DFT results

Calculations on ordered Hf0.25Ti0.75Se2 (P1) with SevenNet-l3i5+D3(BJ) (machine-learned potential) yield a unit cell volume of 245.1 Å³ and a number of atoms in the cell of 12.
With r²SCAN, we obtain for NaPuF5 (P-1) a unit cell volume (Z = 2) of 195.6 Å³.
With HSE, we obtain for KBrF6 (R-3m) a unit-cell volume (hexagonal axes) of 384.2 Å³ and a number of atoms in the cell of 24.
With GGA-PBEsol, we obtain for TiRu2RhAl2 (P4mm) a cell volume V (Z = 1) of 81.17 Å³.
Calculations on MgCd2ZnSe4 (R3m) with GGA-PBEsol yield a unit cell volume (hexagonal axes) of 627.5 Å³ and a number of formula units Z of 3.
With rev-vdW-DF2, we obtain for TiReTe4 (P-6m2) a unit cell volume (6 atoms) of 157.7 Å³.
With r²SCAN, we obtain for Ta13S2 (I4/mmm) a cell volume of 536.1 Å³ and a number of atoms in the cell of 30.
With SevenNet-0 (machine-learned potential), we obtain for CaLaPTe (R3m) a volume of the unit cell (hexagonal axes, 12 atoms) of 361.4 Å³ and a volume per atom of 30.11 Å³.
With MS2, we obtain for KY2BiAl2Ti2O12 (P1) a volume of the unit cell (Z = 1) of 219.4 Å³.
With r²SCAN+U+rVV10, we obtain for RbSrFe2Br8 (P1) a cell volume V of 403.8 Å³, a number of atoms in the cell of 12 and a volume per atom of 33.65 Å³.
With GGA-PBEsol, we obtain for Ba2SrCaS4 (Imma) a conventional cell volume of 896.7 Å³, a number of formula units Z of 4 and a volume per atom of 28.02 Å³.
Calculations on Cu2NbSbO6 (C2/m) with SCAN yield a unit cell volume (Z = 4) of 544.0 Å³.
Calculations on V3Pd (Pm-3m) with PET-OMat-S (machine-learned potential) yield a cell volume V (4 atoms) of 56.09 Å³.
Calculations on Lu2FeCoC2 (Pmmm) with GGA-PBEsol yield a unit cell volume of 82.92 Å³, a number of atoms in the cell of 6 and a volume per atom of 13.82 Å³.
With GGA-PBEsol, we obtain for Sc2HfZr3Zn6 (I4mm) a unit cell volume of 425.9 Å³ and a number of formula units Z of 2.
With r²SCAN+U, we obtain for NH4Cu(HSeO3)2Cl (Pnma) a volume of the conventional unit cell of 788.1 Å³, a number of formula units Z of 4 and a volume per atom of 11.59 Å³.
With r²SCAN, we obtain for Hf4Fe2In5 (P2/m) a volume of the conventional unit cell of 221.0 Å³ and a number of formula units Z of 1.
With GGA-PBEsol, we obtain for Mn2CoPt (P4/mmm) a cell volume V (Z = 1) of 51.84 Å³ and a volume per atom of 12.96 Å³.
With HSE12, we obtain for Fe2CoSi (I-4m2) (remark: doubtful: this method may have relaxed the cell to another structure than the given one) a unit-cell volume of 91.92 Å³, a number of formula units Z of 2 and a volume per atom of 11.49 Å³.
With DFT-LDA, we obtain for AgVF6 (R-3) a volume of the conventional unit cell (hexagonal axes, Z = 3) of 300.2 Å³.
With HSE06+D3, we obtain for Ag2HgSiSe3S (Cm) a volume of the unit cell of 380.3 Å³, a number of atoms in the cell of 16 and a volume per atom of 23.77 Å³.
Calculations on MgCdSn2P4 (I-4) with r²SCAN yield a cell volume of 404.1 Å³ and a number of atoms in the cell of 16.
With r²SCAN, we obtain for beta-AgVO3 (Cm) a unit cell volume of 498.8 Å³ and a number of atoms in the cell of 40.
Calculations on KHfTe2 (R3m) with GGA-PBEsol (remark: doubtful: it relaxed to a cell whose proportions differ from the given one's by over 8%) yield a cell volume V (hexagonal axes, Z = 3) of 358.4 Å³ and a volume per atom of 29.86 Å³.